First-principles data

crystal, space group, theory, spin magnetisation [T]
Ba₂VS₄, No. 139, r2SCAN with spin–orbit coupling, 0.07